DFT results

Task: estimate the r2SCAN meta-GGA result for Cs2NaAg3F12 (cesium sodium silver fluoride) [R-3].
Answer: energy above the hull (EAH) 4 meV per atom, E_coh 3.11 eV atom⁻¹ and mass per unit volume 4.43 g/cc

Task: estimate the SG4 result for a (100) film of intermetallic BaPdSn3 (about 10 Å thick, with Ni for the outermost Pd) (remark: doubtful).
Answer: DOS near E_F (about ±0.2 eV) 0.538 states/eV per atom

Q: What does r2SCAN meta-GGA give for Ba3Rh4Si16 (barium rhodium silicide) [I4/mmm]?
A: The ρλ product along the least favorable axis is 33.7 ×10⁻¹⁶ Ω m².

Task: estimate the HSE06 hybrid DFT result for Nd3PuN4 (neodymium plutonium nitride) [P2/c] (remark: 4f levels left out).
Answer: computed energy gap 0.00 eV

Q: What does r2SCAN+rVV10 give for C16H13ClO3S [P-1]?
A: The mean Bader effective charge Q_B of C is 0.04 e, the mean Bader effective charge Q_B of H is 0.07 e, the mean Bader effective charge Q_B of O is -1.30 e, the mean Bader effective charge Q_B of S is 2.70 e and the mean Bader effective charge Q_B of Cl is -0.25 e.

Q: What does r2SCAN+rVV10 shifted to the HSE06 gap give for C8H14CuN4O6 [P21]?
A: The real part of the refractive index at 589 nm with the electric field 45° off the a axis is 1.53, the refractive index at 37° from [001] at a wavelength of 589 nm is 1.63 and the n (E ∥ b, λ = 589 nm) is 1.74.

Q: What does r2SCAN+rVV10 give for amorphous TaPbTiGeOx (Ta:Pb:Ti:Ge = 56:29:8:7) (remark: a learned potential made the glass)?
A: The dens. is 7.40 g/cc.

Q: What does r2SCAN meta-GGA give for intermetallic ScAu3Al2 [P63/mmc]?
A: The 3d-projected local density of states at the Fermi level per eV per scandium atom is 0.62, the 5d-projected local density of states at the Fermi level per eV per gold atom is 0.059 and the 3p-projected local density of states at the Fermi level per eV per aluminum atom is 0.25.